Compound, Symmetry, Functional, Result
Li4Ge5O12, P-1, r2SCAN, Ge 4s orbital occupancy per atom 0.6; occupied Ge 4s band center relative to the valence band maximum -7.31 eV; Ge 4p orbital occupancy per atom 1.0; occupied Ge 4p band center relative to the valence band maximum -4.29 eV; O 2p orbital occupancy per atom 5.1; occupied O 2p band center relative to the valence band maximum -2.44 eV
Re3N, P-6m2, r2SCAN, Drude plasma energy 6.3 eV; ⟨v_F²⟩^(1/2) 0.66 ×10⁶ m/s; logarithmic moment ωln of the Eliashberg function 24 meV; root-mean-square phonon energy ħω_2 weighted by electron–phonon coupling 33 meV; Eliashberg function moment 2∫ω α²F(ω) dω 530 meV²; phonon energy at which the cumulative electron-phonon coupling λ(ω) reaches half its total 22 meV